Simulation summary

MgZn4SeTe4 (R3m)
functional: r²SCAN
conventional cell volume (hexagonal axes): 850.4 Å³
number of atoms in the cell: 30